First-principles data

LaFeIrGe<sub>2</sub> (I-4m2) | r2SCAN | states at the Fermi level: 0.43 per eV per atom
Sb<sub>8</sub>Se<sub>9</sub> (R-3m), +2% biaxial strain parallel to (0001) | HSE06 | calculated band gap: 0.00 eV
FrScO<sub>2</sub> (Pna2<sub>1</sub>) | r2SCAN | energy above hull: 0.0 meV/atom | density: 5.70 g/cm³ | formation energy with spin-orbit coupling: -2.872 eV/atom
B20 MnSi (P2<sub>1</sub>3) | r2SCAN | vibrational free energy (50 K): 51 meV/atom | vibrational free energy (100 K): 49 meV/atom | vibrational free energy (200 K): 40 meV/atom | vibrational free energy (298 K): 22 meV/atom | vibrational free energy (600 K): -73 meV/atom | vibrational free energy (1000 K): -257 meV/atom
Sc<sub>3</sub>ZrCu<sub>2</sub> (P4mm) | r2SCAN | nearest neighbours (Sc–Cu): 2.79 Å | nearest neighbours (Zr–Cu): 2.87 Å
ordered CaI<sub>1.25</sub>Cl<sub>0.75</sub> (Cm) | HSE06+D3(BJ) | calculated band gap: 4.83 eV
non-crystalline Nb<sub>2</sub>O<sub>5</sub>, point defect H<sub>i</sub>, ⟨…⟩ over sites | r2SCAN (remark: the same calculation in HSE06 failed its lab check; a learned potential made the glass) | transition level above valence band (+1/0): 3.29 eV | transition level above valence band (0/-1): 3.20 eV | transition level above valence band (+1/-1): 3.27 eV
HfNb2Pd5Pt4 (I4/mmm) | r2SCAN | resistivity times mean free path along worst axis: 27.4 ×10⁻¹⁶ Ω m²